Task: estimate the r2SCAN+rVV10 result for 3R-NbS$_{2}$ (R3m).
Answer: unit cell volume (hexagonal axes, 9 atoms) 177.6 Å³